## tetragonal Al2CaTe4 [P4/nbm]
r2SCAN+rVV10 results
C_V at 50 K: 74.9 J/(mol K)
C_V at 100 K: 119.7 J/(mol K)
C_V at 200 K: 154.0 J/(mol K)
C_V at 298 K: 164.5 J/(mol K)
C_V at 600 K: 171.5 J/(mol K)
C_V at 1000 K: 173.6 J/(mol K)

## hexagonal Cu6GeNbS8 [P6_3mc]
DFT (r2SCAN) results
C_V at 50 K: 98 J/(mol K)
C_V at 100 K: 211 J/(mol K)
C_V at 200 K: 323 J/(mol K)
C_V at 298 K: 360 J/(mol K)
C_V at 600 K: 389 J/(mol K)
C_V at 1000 K: 395 J/(mol K)

## monoclinic Co2K3F7 [C2]
r2SCAN+U results
C_V at 50 K: 67 J/(mol K)
C_V at 100 K: 161 J/(mol K)
C_V at 200 K: 241 J/(mol K)
C_V at 298 K: 269 J/(mol K)
C_V at 600 K: 292 J/(mol K)
C_V at 1000 K: 296 J/(mol K)

## monoclinic CASN (CaAlSiN3) [P2_1]
DFT (r2SCAN) results
C_V at 50 K: 6.6 J/(mol K)
C_V at 100 K: 27.6 J/(mol K)
C_V at 200 K: 67.8 J/(mol K)
C_V at 298 K: 95.4 J/(mol K)
C_V at 600 K: 130.8 J/(mol K)
C_V at 1000 K: 142.2 J/(mol K)

## orthorhombic SnGa2O4 [Ama2]
DFT (r2SCAN) results
C_V at 50 K: 30.8 J/(mol K)
C_V at 100 K: 66.5 J/(mol K)
C_V at 200 K: 109.9 J/(mol K)
C_V at 298 K: 134.4 J/(mol K)
C_V at 600 K: 161.7 J/(mol K)
C_V at 1000 K: 169.4 J/(mol K)

## defect chalcopyrite Al2CdTe4
r2SCAN+rVV10 results
C_V at 50 K: 74.9 J/(mol K)
C_V at 100 K: 118.3 J/(mol K)
C_V at 200 K: 153.3 J/(mol K)
C_V at 298 K: 163.8 J/(mol K)
C_V at 600 K: 171.5 J/(mol K)
C_V at 1000 K: 173.6 J/(mol K)

## monoclinic SnFe3Li2O8 [Cc]
r2SCAN+U results
C_V at 50 K: 22 J/(mol K)
C_V at 100 K: 83 J/(mol K)
C_V at 200 K: 200 J/(mol K)
C_V at 298 K: 263 J/(mol K)
C_V at 600 K: 323 J/(mol K)
C_V at 1000 K: 339 J/(mol K)

## tetragonal cesium tetrachloropalladate(II) (Cs2PdCl4) [P4/mmm]
r2SCAN+rVV10 results
C_V at 50 K: 81.9 J/(mol K)
C_V at 100 K: 126.7 J/(mol K)
C_V at 200 K: 157.5 J/(mol K)
C_V at 298 K: 165.9 J/(mol K)
C_V at 600 K: 172.2 J/(mol K)
C_V at 1000 K: 173.6 J/(mol K)